crystal & symmetry & functional & result \\
\hline
Sn$_{3}$Hf$_{5}$Se & P6$_{3}$/mcm, hexagonal & r2SCAN & Bader partial charge averaged over Hf sites 1.19 e; Bader partial charge averaged over Sn sites -1.54 e; Bader partial charge averaged over Se sites -1.34 e \\
matlockite (PbClF) & P4/nmm, tetragonal & r2SCAN & theoretical rate of change of the minimum vertical gap with the natural logarithm of volume -1.61 eV; bulk modulus of elasticity 53.7 GPa \\
AuPd$_{3}$Yb$_{2}$Si$_{4}$ & P$\bar{4}$m2, tetragonal & r2SCAN & first-neighbor distance r(Si–Si) 2.32 angstrom; d$_{NN}$(Pd–Si) 2.45 angstrom; d$_{NN}$(Au–Si) 2.50 angstrom; d$_{NN}$(Yb–Si) 3.16 angstrom \\
GdAlO$_{3}$(001) covered by Gd$_{2}$O$_{3}$(110) & - & r²SCAN+rVV10 & ideal work of separation (W$_{sep}$) 2.06 J/m2; closest atomic contact across the interface 2.19 angstrom; interface dipole -2.26 eV \\
MnHf3Se8 & R-3m & HSE06 & theoretical bandgap 0.00 eV \\
Ta3Te2 & I4/mmm & r²SCAN+rVV10 & Im ε$_{inter}$ at ħω = 0.5 eV 21; Im ε$_{inter}$ at ħω = 0.75 eV 18; Im ε$_{inter}$ at ħω = 1 eV 18; Im ε$_{inter}$ at ħω = 1.25 eV 21; Im ε$_{inter}$ at ħω = 1.5 eV 20; Im ε$_{inter}$ at ħω = 2 eV 16 \\
AgBiTe2 & R-3m & HSE06 with spin-orbit coupling & HSE06 direct–fundamental gap difference including SOC 0.37 eV; E$_{g}$(HSE06) − E$_{g}$(HSE06+SOC) 0.15 eV \\
C5H11N3S & P21/c & r²SCAN+rVV10 shifted to the HSE06 gap & static index of refraction (electronic only) 1.76; optical permittivity ε$_{opt}$ 3.11; real refractive index (589 nm) 1.81; long-wavelength Δn 0.338; Δn at 589 nm 0.397; V$_{d}$ 21 \\